With r²SCAN, we obtain for lithium cerium nitride (Li2CeN2) (#164) (at 300 K) a lattice thermal conductivity (a) of 8.5 W/(m K), a lattice thermal conductivity (b) of 8.5 W/(m K) and a lattice thermal conductivity (c) of 5.7 W/(m K). With r2SCAN+rVV10, we obtain for cesium rubidium protactinium selenide (Cs2RbPaSe4) (#10) (at 300 K) a lattice thermal conductivity (a) of 0.56 W/(m K), a lattice thermal conductivity (b) of 0.86 W/(m K) and a lattice thermal conductivity (c) of 0.63 W/(m K). With r²SCAN, we obtain for MgNb2O6 (Pbcn) (at 600 K) a lattice thermal conductivity (a) of 2.9 W/(m K), a lattice thermal conductivity (b) of 2.7 W/(m K) and a lattice thermal conductivity (c) of 4.3 W/(m K). With r²SCAN, we obtain for BaGe(BO3)2 (R-3) (at 600 K) a lattice thermal conductivity of 3.2 W/(m K), an isotopically pure lattice thermal conductivity of 3.3 W/(m K), a lattice thermal conductivity in 100 nm grains of 2.6 W/(m K), a lattice thermal diffusivity of 1.1 mm²/s, an isochoric heat capacity of 2.98 MJ/(m³ K) and a heat capacity weighted anharmonic linewidth percent of frequency of 3.4. Calculations on Mg3Ta6O11 (P-3m1) (at 600 K) with r²SCAN yield a lattice thermal conductivity of 7.5 W/(m K), an isotopically pure lattice thermal conductivity of 7.5 W/(m K), a lattice thermal conductivity in 100 nm grains of 4.3 W/(m K), a lattice thermal diffusivity of 2.3 mm²/s, an isochoric heat capacity of 3.27 MJ/(m³ K) and a heat capacity weighted anharmonic linewidth percent of frequency of 2.1. With r2SCAN+U, we obtain for yttrium titanium oxide (YTiO3) (#9) (at 600 K) a lattice thermal conductivity of 2.9 W/(m K), an isotopically pure lattice thermal conductivity of 2.9 W/(m K), a lattice thermal conductivity in 100 nm grains of 2.4 W/(m K), a lattice thermal diffusivity of 0.95 mm²/s, an isochoric heat capacity of 3.04 MJ/(m³ K) and a heat capacity weighted anharmonic linewidth percent of frequency of 4.7. With r²SCAN, we obtain for barium yttrium aluminum oxide (Ba2YAlO5) (#14) (at 300 K) a lattice thermal conductivity of 1.9 W/(m K), an isotopically pure lattice thermal conductivity of 1.9 W/(m K), a lattice thermal conductivity in 100 nm grains of 1.6 W/(m K), a lattice thermal diffusivity of 0.93 mm²/s, an isochoric heat capacity of 2.09 MJ/(m³ K) and a heat capacity weighted anharmonic linewidth percent of frequency of 3.5. With r²SCAN, we obtain for CaZrO3 (calcium zirconium trioxide) (#63) (at 600 K) a lattice thermal conductivity (a) of 5.7 W/(m K), a lattice thermal conductivity (b) of 2.0 W/(m K) and a lattice thermal conductivity (c) of 3.1 W/(m K). With r²SCAN, we obtain for Sr3Ga3Ge2TaO14 (#150) (at 600 K) a lattice thermal conductivity of 1.1 W/(m K), an isotopically pure lattice thermal conductivity of 1.1 W/(m K), a lattice thermal conductivity in 100 nm grains of 1.1 W/(m K), a lattice thermal diffusivity of 0.41 mm²/s, an isochoric heat capacity of 2.81 MJ/(m³ K) and a heat capacity weighted anharmonic linewidth percent of frequency of 6.6. Calculations on barium nickel fluoride (BaNiF5) (#19) (at 600 K) with r2SCAN+U yield a lattice thermal conductivity (a) of 0.88 W/(m K), a lattice thermal conductivity (b) of 0.95 W/(m K) and a lattice thermal conductivity (c) of 1.1 W/(m K). Calculations on BaGa2GeSe6 (P1) (at 600 K) with r2SCAN+rVV10 yield a lattice thermal conductivity (a) of 0.47 W/(m K), a lattice thermal conductivity (b) of 0.48 W/(m K) and a lattice thermal conductivity (c) of 0.45 W/(m K). Calculations on ReTeS (#216) (at 300 K) with r²SCAN yield a lattice thermal conductivity of 13 W/(m K), an isotopically pure lattice thermal conductivity of 13 W/(m K), a lattice thermal conductivity in 100 nm grains of 5.6 W/(m K), a lattice thermal diffusivity of 7.4 mm²/s, an isochoric heat capacity of 1.72 MJ/(m³ K) and a heat capacity weighted anharmonic linewidth percent of frequency of 0.28. Calculations on D022 TiAl3 (I4/mmm) (at 600 K) with r²SCAN (remark: metallic, and in good metals electrons carry most of the heat; by r2SCAN, their part is 77 W/(m K) at 300 K; the lattice part leaves out scattering by electrons, so may be too high) yield a lattice thermal conductivity (a) of 21 W/(m K), a lattice thermal conductivity (b) of 21 W/(m K) and a lattice thermal conductivity (c) of 9.5 W/(m K). With r²SCAN, we obtain for Sr2Cu2TeO6Br2 (P21/c) (at 600 K) a lattice thermal conductivity (a) of 0.47 W/(m K), a lattice thermal conductivity (b) of 1.2 W/(m K) and a lattice thermal conductivity (c) of 0.85 W/(m K). Calculations on barium manganese zirconium oxide (Ba4Mn3ZrO12) (#166) (at 600 K) with r2SCAN+U yield a lattice thermal conductivity (a) of 2.7 W/(m K), a lattice thermal conductivity (b) of 2.7 W/(m K) and a lattice thermal conductivity (c) of 3.1 W/(m K). Calculations on Al2SbP (P-4m2) (at 600 K) with r2SCAN+rVV10 yield a lattice thermal conductivity (a) of 20 W/(m K), a lattice thermal conductivity (b) of 20 W/(m K) and a lattice thermal conductivity (c) of 14 W/(m K). With r2SCAN+U, we obtain for lanthanum molybdenum oxide (LaMoO4) (#15) (at 300 K) a lattice thermal conductivity (a) of 3.1 W/(m K), a lattice thermal conductivity (b) of 2.6 W/(m K) and a lattice thermal conductivity (c) of 3.4 W/(m K). Calculations on SmRhO3 (Pnma) (at 600 K) with r²SCAN yield a lattice thermal conductivity (a) of 4.2 W/(m K), a lattice thermal conductivity (b) of 3.3 W/(m K) and a lattice thermal conductivity (c) of 3.3 W/(m K). With r²SCAN, we obtain for MnB (manganese monoboride) (#63) (at 600 K) (remark: metallic, and in good metals electrons carry most of the heat; by PBEsol, their part is 39 W/(m K) at 300 K; the lattice part leaves out scattering by electrons, so may be too high) a lattice thermal conductivity (a) of 30 W/(m K), a lattice thermal conductivity (b) of 30 W/(m K) and a lattice thermal conductivity (c) of 38 W/(m K). Calculations on Sr2SiO3Cl2 (I4/m) (at 300 K) with r²SCAN yield a lattice thermal conductivity of 0.99 W/(m K), an isotopically pure lattice thermal conductivity of 0.99 W/(m K), a lattice thermal conductivity in 100 nm grains of 0.85 W/(m K), a lattice thermal diffusivity of 0.56 mm²/s, an isochoric heat capacity of 1.77 MJ/(m³ K) and a heat capacity weighted anharmonic linewidth percent of frequency of 4.4. With r²SCAN, we obtain for Ca4SnS5 (I4) (at 600 K) a lattice thermal conductivity of 2.4 W/(m K), an isotopically pure lattice thermal conductivity of 2.4 W/(m K), a lattice thermal conductivity in 100 nm grains of 1.9 W/(m K), a lattice thermal diffusivity of 1.4 mm²/s, an isochoric heat capacity of 1.73 MJ/(m³ K) and a heat capacity weighted anharmonic linewidth percent of frequency of 4.9. Calculations on Cu2MnSnTe4 (I-42m) (at 300 K) with r2SCAN+rVV10 yield a lattice thermal conductivity (a) of 6.4 W/(m K), a lattice thermal conductivity (b) of 6.4 W/(m K) and a lattice thermal conductivity (c) of 5.5 W/(m K). Calculations on calcium manganese oxide (Ca4Mn2O7) (#64) (at 300 K) with r2SCAN+U yield a lattice thermal conductivity (a) of 3.4 W/(m K), a lattice thermal conductivity (b) of 2.5 W/(m K) and a lattice thermal conductivity (c) of 3.5 W/(m K). Calculations on shimazakiite-4O (dicalcium diborate) (at 600 K) with r²SCAN yield a lattice thermal conductivity of 2.0 W/(m K), an isotopically pure lattice thermal conductivity of 2.0 W/(m K), a lattice thermal conductivity in 100 nm grains of 1.8 W/(m K), a lattice thermal diffusivity of 0.67 mm²/s, an isochoric heat capacity of 2.92 MJ/(m³ K) and a heat capacity weighted anharmonic linewidth percent of frequency of 5.0.